First-principles data

perovskite NaMgF₃ [No. 62] / PBEsol / volume of the conventional unit cell (Z = 4): 226.0 Å³ / volume per atom: 11.30 Å³
NiGeSb [No. 61] / r²SCAN / volume of the conventional unit cell: 428.4 Å³ / number of formula units Z: 8 / volume per atom: 17.85 Å³
Y₃NiLi₂Al₃ [No. 189] / PET-OMat-S (machine-learned potential) / volume of the conventional unit cell (Z = 1): 181.7 Å³
CuGa₂Te₄ [No. 111] / r²SCAN / volume of the conventional unit cell: 206.8 Å³ / number of atoms in the cell: 7 / volume per atom: 29.54 Å³
Bi2AlGaO6 [Cm] / LDA / volume of the conventional unit cell: 243.5 Å³ / number of formula units Z: 2
Ti₂TaNbNi₄Al₈ [No. 42] / PBE / volume of the conventional unit cell: 938.5 Å³ / number of atoms in the cell: 64
Y₃Mg₂Os [No. 65] / r²SCAN / volume of the conventional unit cell: 596.9 Å³ / number of atoms in the cell: 24
Na₂YbNb₂O₇ [No. 44] / r²SCAN / volume of the conventional unit cell (24 atoms): 314.2 Å³